r2SCAN gives LaCuSi2 (Cmcm) an intraband plasma frequency of 3.41 eV, a Fermi-surface rms average of v<sub>F</sub> of 5.73 ×10⁵ m/s, a product of resistivity and mean free path of 26.6 ×10⁻¹⁶ Ω m², a plasma frequency along the direction where it is lowest of 2.36 eV, a maximum plasma frequency of 4.13 eV and a ρλ along the most favorable axis of 19.3 ×10⁻¹⁶ Ω m². r2SCAN gives EuRh3B2 (P6/mmm) an intraband plasma frequency of 3.17 eV, a Fermi-surface rms average of v<sub>F</sub> of 3.88 ×10⁵ m/s, a product of resistivity and mean free path of 23.4 ×10⁻¹⁶ Ω m², a plasma frequency along the direction where it is lowest of 2.74 eV, a maximum plasma frequency of 3.88 eV and a ρλ along the most favorable axis of 16.0 ×10⁻¹⁶ Ω m². r2SCAN predicts that Ca<sub>2</sub>InRh<sub>2</sub>Sn<sub>3</sub> (No. 8) has an intraband plasma frequency of 4.30 eV, a Fermi-surface rms average of v<sub>F</sub> of 6.31 ×10⁵ m/s, a product of resistivity and mean free path of 17.6 ×10⁻¹⁶ Ω m², a plasma frequency along the direction where it is lowest of 3.72 eV, a maximum plasma frequency of 5.06 eV and a ρλ along the most favorable axis of 13.5 ×10⁻¹⁶ Ω m². r2SCAN gives In<sub>4</sub>MgNi (No. 63) an intraband plasma frequency of 5.19 eV, a Fermi-surface rms average of v<sub>F</sub> of 8.17 ×10⁵ m/s, a product of resistivity and mean free path of 15.9 ×10⁻¹⁶ Ω m², a plasma frequency along the direction where it is lowest of 4.22 eV, a maximum plasma frequency of 6.03 eV and a ρλ along the most favorable axis of 12.6 ×10⁻¹⁶ Ω m².